Computed values

Within r²SCAN with HSE06 band edges, the point defect C(i) in tetragonal hafnium oxide is found to have an E(1+/0) - E_VBM of 4.02 eV.

The point defect V(O) in Sr6ScAl(BO3)6 [R-3, no. 148] (on the 18f position with (x, y, z) = (0.01, 0.26, 0.19)) was studied in r²SCAN with HSE06 band edges, where its E(2+/0) - E_VBM equals 3.81 eV, its E_CBM - E(2+/0) equals 3.09 eV, its E(0/1−) - E_VBM equals 6.00 eV, its E_CBM - E(0/1−) equals 0.90 eV, its E(1−/2−) - E_VBM equals 6.46 eV and its E_CBM - E(1−/2−) equals 0.43 eV.

The point defect Gd(Zr) in Zr33.33O66.67 glass (mean value for the sites sampled) was studied in HSE (remark: this method failed its lab check; a learned potential made the glass), where its E(0/1−) - E_VBM equals 1.03 eV and its E_CBM - E(0/1−) equals 4.18 eV.

The point defect Bi(Y) in YBi(PO4)2 [I-4m2, no. 119] was studied in HSE (remark: further charges may be stable), where its E(0/4−) - E_VBM equals 4.82 eV and its E_CBM - E(0/4−) equals 1.42 eV.

Within HSE, interstitial Nb in DyNbO4 [I41/a] (remark: further charges may be stable; 4f levels left out) is found to have an E(5+/3+) - E_VBM of 2.86 eV, an E_CBM - E(5+/3+) of 2.60 eV, an E(3+/2+) - E_VBM of 3.19 eV, an E_CBM - E(3+/2+) of 2.27 eV, an E(2+/1+) - E_VBM of 3.30 eV and an E_CBM - E(2+/1+) of 2.16 eV.

Interstitial H in Na6CdCl8 [Fm-3m] was studied in r²SCAN with HSE06 band edges, where its E(1+/0) - E_VBM equals 3.29 eV and its E_CBM - E(1+/0) equals 2.31 eV.

Within r²SCAN+rVV10 with HSE06 band edges, the point defect V(O) in Ta2W2O11 [R-3m, no. 166] (Wyckoff site 18h, x = 0.16, y = 0.84, z = 0.08) (remark: further charges may be stable) is found to have an E(2+/0) - E_VBM of 3.23 eV and an E_CBM - E(2+/0) of 1.08 eV.

Within r²SCAN+rVV10 with HSE06 band edges, Ag vacancy in AgCd2InS4 [I-42m] is found to have an E(0/1−) - E_VBM of 0.10 eV and an E_CBM - E(0/1−) of 1.66 eV.

Co on the Nd site in KNdS2 [R-3m] was studied in HSE (remark: 4f levels left out), where its E(4+/3+) - E_VBM equals 0.38 eV, its E_CBM - E(4+/3+) equals 2.75 eV, its E(3+/2+) - E_VBM equals 0.69 eV, its E_CBM - E(3+/2+) equals 2.44 eV, its E(2+/1−) - E_VBM equals 0.75 eV and its E_CBM - E(2+/1−) equals 2.38 eV.

The point defect F(O) in β-barium orthotitanate (reduced coordinates (0.28, 0.01, 0.57), position 4e) was studied in r²SCAN with HSE06 band edges (remark: further charges may be stable), where its E(1+/0) - E_VBM equals 4.57 eV, its E_CBM - E(1+/0) equals 1.17 eV, its E(0/1−) - E_VBM equals 5.12 eV and its E_CBM - E(0/1−) equals 0.61 eV.

Within r²SCAN, the (S(C)–S(C)) defect complex in diamond (carbon) is found to have an E(2+/1+) - E_VBM of 2.15 eV, an E(1+/0) - E_VBM of 2.58 eV, an E(0/1−) - E_VBM of 3.50 eV and an E(1−/2−) - E_VBM of 4.41 eV.

Hf vacancy in SrHfO3 [Pnma] was studied in r²SCAN with HSE06 band edges (remark: further charges may be stable), where its E(3−/4−) - E_VBM equals 1.66 eV and its E_CBM - E(3−/4−) equals 4.20 eV.

B on Al's site next to Be on Al's site in wurtzite AlN [P63mc] was studied in PBE0, where its E(0/1−) - E_VBM equals 1.89 eV.

Within r²SCAN+rVV10 with HSE06 band edges, the point defect V(H) in lead hydroxychloride (Pb(OH)Cl) [C2/m, no. 12] (remark: further charges may be stable) is found to have an E(0/1−) - E_VBM of 0.89 eV and an E_CBM - E(0/1−) of 2.90 eV.

Within r²SCAN with HSE06 band edges, the point defect O(Si) in Ca3SiO [Imma, no. 74] (remark: further charges may be stable) is found to have an E(1+/0) - E_VBM of 0.33 eV and an E_CBM - E(1+/0) of 0.26 eV.

B on Be's site next to interstitial H in wurtzite BeO [P63mc] was studied in r²SCAN (remark: B_Be–H_i(-4) may not be converged), where its E(2−/4−) - E_VBM equals 7.82 eV.

Within DD-RSH-CAM, the point defect V(As) in chalcopyrite Ga0.5Al0.5As (remark: further charges may be stable) is found to have an E(3+/1+) - E_VBM of 0.29 eV, an E_CBM - E(3+/1+) of 1.85 eV, an E(1+/1−) - E_VBM of 1.14 eV, an E_CBM - E(1+/1−) of 1.00 eV, an E(1−/3−) - E_VBM of 1.95 eV and an E_CBM - E(1−/3−) of 0.19 eV.

Within r²SCAN with HSE06 band edges, the point defect Pt(Ta) in B-tantalum pentoxide [C2/c, no. 15] is found to have an E(0/1−) - E_VBM of 1.54 eV, an E_CBM - E(0/1−) of 3.15 eV, an E(1−/2−) - E_VBM of 3.69 eV and an E_CBM - E(1−/2−) of 1.00 eV.

Interstitial O in hexagonal La2O3 [P-3m1] was studied in r²SCAN, where its E(0/2−) - E_VBM equals 1.43 eV.

Within HSE, the point defect Cr(In) in In6WO12 [R-3, no. 148] (remark: further charges may be stable) is found to have an E(3+/2+) - E_VBM of 1.02 eV, an E_CBM - E(3+/2+) of 2.73 eV, an E(2+/1+) - E_VBM of 1.40 eV, an E_CBM - E(2+/1+) of 2.36 eV, an E(1+/0) - E_VBM of 1.70 eV and an E_CBM - E(1+/0) of 2.06 eV.

The (Ga(In)–Mo(In)) defect complex in c-indium oxide was studied in HSE, where its E(3+/2+) - E_VBM equals 1.67 eV, its E_CBM - E(3+/2+) equals 0.93 eV, its E(2+/1+) - E_VBM equals 2.46 eV and its E_CBM - E(2+/1+) equals 0.15 eV.

Electrons trapped by the film itself in amorphous La2Hf2O7 (mean over sites) was studied in r²SCAN (remark: the same calculation in HSE06 failed its lab check; a learned potential made the glass), where its E(0/1−) - E_VBM equals 3.78 eV, its E(1−/2−) - E_VBM equals 4.03 eV and its E(0/2−) - E_VBM equals 3.91 eV.

Within HSE, the point defect V(P) in ordered Ga0.2Al0.8P [Imm2, no. 44] (Wyckoff position 2b at (0, 0.5, 0.75)) (remark: further charges may be stable) is found to have an E(3+/1+) - E_VBM of 0.40 eV, an E_CBM - E(3+/1+) of 1.87 eV, an E(1+/1−) - E_VBM of 1.60 eV and an E_CBM - E(1+/1−) of 0.67 eV.

Within HSE, the point defect Te(i) in tellurium trioxide (TeO3) [R-3c, no. 167] is found to have an E(6+/4+) - E_VBM of 0.36 eV, an E_CBM - E(6+/4+) of 2.57 eV, an E(4+/2+) - E_VBM of 1.96 eV and an E_CBM - E(4+/2+) of 0.97 eV.

The point defect Al(Mg) in SrMg2Sb2 [P-3m1, no. 164] was studied in r²SCAN+rVV10 with HSE06 band edges, where its E(1+/0) - E_VBM equals 1.48 eV and its E_CBM - E(1+/0) equals 0.02 eV.

The point defect P(Si) in Na5Pr4Si4O16F [I-4, no. 82] was studied in DD-RSH-CAM (remark: 4f levels left out), where its E(1+/1−) - E_VBM equals 7.02 eV and its E_CBM - E(1+/1−) equals 1.32 eV.

The point defect N(O) in quartz-type boron arsenate (on the 6c site with fractional coordinates (0.13, 0.72, 0.29)) was studied in r²SCAN with HSE06 band edges, where its E(1+/0) - E_VBM equals 1.37 eV, its E_CBM - E(1+/0) equals 5.20 eV, its E(0/1−) - E_VBM equals 3.34 eV and its E_CBM - E(0/1−) equals 3.23 eV.

The point defect V(Cl) in CdSbS2Cl [Pnma, no. 62] was studied in HSE (remark: further charges may be stable), where its E(1+/1−) - E_VBM equals 1.86 eV and its E_CBM - E(1+/1−) equals 0.54 eV.

Within r²SCAN with HSE06 band edges, F on O's site in Ba2DySbO6 [Fm-3m] (remark: 4f levels left out) is found to have an E(1+/1−) - E_VBM of 4.17 eV and an E_CBM - E(1+/1−) of 1.47 eV.

The point defect F(Se) in beta-indium monoselenide was studied in HSE (remark: further charges may be stable), where its E(1+/1−) - E_VBM equals 0.95 eV and its E_CBM - E(1+/1−) equals 0.25 eV.

The (N(S)–V(W)) defect complex in tungstenite (tungsten disulfide) [P63/mmc, no. 194] was studied in r²SCAN, where its E(0/1−) - E_VBM equals 0.00 eV and its E(1−/2−) - E_VBM equals 0.45 eV.

Interstitial H in LaV3O9 [P21/m] was studied in HSE, where its E(1+/0) - E_VBM equals 2.09 eV and its E_CBM - E(1+/0) equals 2.11 eV.